DFT results

* Ag2Zn8Ga in C2/m: DFT (r2SCAN) hull distance 57 meV per atom, cohesive energy 1.82 eV per atom, density of states at the Fermi level 0.26 per eV per atom, band-structure Sommerfeld coefficient γ_band 6.8 mJ/(mol K²), crystal density 8.09 g cm⁻³
* TaNbIrAl3 in P6_3mc: PBEsol+DMFT linear specific heat coefficient γ 9.528 mJ/(mol K²)
* K3Cu2HgCl9 in C2/m: r2SCAN+rVV10 hull distance 45 meV per atom, cohesive energy 2.96 eV per atom, density of states at the Fermi level 0.16 per eV per atom, band-structure Sommerfeld coefficient γ_band 5.5 mJ/(mol K²), crystal density 3.55 g cm⁻³, formation enthalpy with spin-orbit coupling -1.391 eV per atom
* Cr2FeIr9 in P-3m1: PBEsol+DMFT linear specific heat coefficient γ 58.87 mJ/(mol K²)
* CaCu2Al3 in P6/mmm: r2SCAN, harmonic ratio of upper to lower edge energy of the lowest-energy phonon gap with the r2SCAN meta-GGA (taken as 1 if gapless) 1, phonon zero-point energy computed with the r2SCAN functional 38.0 meV per atom, entropy of lattice vibrations at 298 K at the r2SCAN level 174.6 J/(mol K)
* La2Pt3In4 in Pnma: DFT (r2SCAN) hull distance 0.0 meV per atom, cohesive energy 4.79 eV per atom, density of states at the Fermi level 0.44 per eV per atom, band-structure Sommerfeld coefficient γ_band 9.36 mJ/(mol K²), crystal density 10.62 g cm⁻³, formation enthalpy with spin-orbit coupling -0.937 eV per atom
* Pt2AuAl in P4/mmm: DFT (r2SCAN) hull distance 101 meV per atom, cohesive energy 5.17 eV per atom, density of states at the Fermi level 0.13 per eV per atom, band-structure Sommerfeld coefficient γ_band 1.20 mJ/(mol K²), crystal density 16.69 g cm⁻³, formation enthalpy with spin-orbit coupling -0.566 eV per atom
* Ca6GeO8 in Fm-3m: r2SCAN, quasi-harmonic to first order, at constant pressure, with the electrons' part, if any C_p(300 K) from r2SCAN 309 J/(mol K)
* Ta5NbSb2 in P-4m2: DFT (r2SCAN) hull distance 1 meV per atom, cohesive energy 6.61 eV per atom, density of states at the Fermi level 0.30 per eV per atom, band-structure Sommerfeld coefficient γ_band 5.68 mJ/(mol K²), crystal density 14.07 g cm⁻³, formation enthalpy with spin-orbit coupling -0.202 eV per atom
* TiWO3 in C2/m: PBEsol+DMFT linear specific heat coefficient γ 11.720 mJ/(mol K²)
* Ag3ClF5 in C2/m: DFT (r2SCAN) hull distance 41 meV per atom, cohesive energy 2.74 eV per atom, density of states at the Fermi level 0.22 per eV per atom, band-structure Sommerfeld coefficient γ_band 4.68 mJ/(mol K²), crystal density 5.25 g cm⁻³
* Mg6CoO7 in R-3: r2SCAN, quasi-harmonic to first order, at constant pressure, with the electrons' part, if any C_p(300 K) from r2SCAN 269 J/(mol K)
* CoSn4 in P4/mmm: DFT (r2SCAN) hull distance 90 meV per atom, cohesive energy 3.46 eV per atom, density of states at the Fermi level 0.40 per eV per atom, band-structure Sommerfeld coefficient γ_band 4.75 mJ/(mol K²), crystal density 7.64 g cm⁻³, formation enthalpy with spin-orbit coupling 0.092 eV per atom
* Sc2Pt6Ga15 in Cmcm, element: Sc: a learned potential, harmonic, at constant volume, without any electrons' part, on a structure that the potential relaxed and DFT didn't harmonic phonon heat capacity at 298 K calculated with a machine-learned potential 545 J/(mol K)
* Mg13Ga2 in P-1: DFT (r2SCAN) hull distance 60 meV per atom, cohesive energy 1.87 eV per atom, density of states at the Fermi level 0.36 per eV per atom, band-structure Sommerfeld coefficient γ_band 12.8 mJ/(mol K²), crystal density 2.30 g cm⁻³
* La3PdSn2 in Pnma: DFT (r2SCAN) hull distance 0.0 meV per atom, cohesive energy 4.68 eV per atom, density of states at the Fermi level 0.38 per eV per atom, band-structure Sommerfeld coefficient γ_band 5.40 mJ/(mol K²), crystal density 6.82 g cm⁻³, formation enthalpy with spin-orbit coupling -0.942 eV per atom
* LaPdScS3 in P2_1/m: DFT (r2SCAN) hull distance 70 meV per atom, cohesive energy 5.41 eV per atom, density of states at the Fermi level 0.10 per eV per atom, band-structure Sommerfeld coefficient γ_band 1.38 mJ/(mol K²), crystal density 5.28 g cm⁻³
* ScCo4Ga8 in I4/mmm: DFT (r2SCAN) hull distance 56 meV per atom, cohesive energy 3.78 eV per atom, density of states at the Fermi level 0.59 per eV per atom, band-structure Sommerfeld coefficient γ_band 17.9 mJ/(mol K²), crystal density 7.81 g cm⁻³
* Ge31Te33S36 glass (at.%): r2SCAN+rVV10 (remark: a learned potential made the glass) vibrational entropy at 300 K 4.59 k_B per atom, zero-point energy (ZPE) 32.0 meV per atom
* VSTe in P2/m: PBEsol+DMFT linear specific heat coefficient γ 12.825 mJ/(mol K²)
* Ge29Sb20Te51 glass (at.%): r2SCAN+rVV10 (remark: a learned potential made the glass) vibrational entropy at 300 K 5.68 k_B per atom, zero-point energy (ZPE) 19.5 meV per atom
* BaPd4Ga4 in I4/m: DFT (r2SCAN) hull distance 38 meV per atom, cohesive energy 3.98 eV per atom, density of states at the Fermi level 0.30 per eV per atom, band-structure Sommerfeld coefficient γ_band 6.30 mJ/(mol K²), crystal density 7.94 g cm⁻³
* NbNi4In in Cmcm: DFT (r2SCAN) hull distance 56 meV per atom, cohesive energy 4.78 eV per atom, density of states at the Fermi level 0.28 per eV per atom, band-structure Sommerfeld coefficient γ_band 3.90 mJ/(mol K²), crystal density 9.00 g cm⁻³
* RbLiTeO3·2H2O in P1: DFT (r2SCAN) C_v(50 K) 55 J/(mol K), C_v(100 K) 97 J/(mol K), C_v(200 K) 148 J/(mol K), C_v(298 K) 181 J/(mol K), C_v(600 K) 230 J/(mol K), C_v(1000 K) 257 J/(mol K)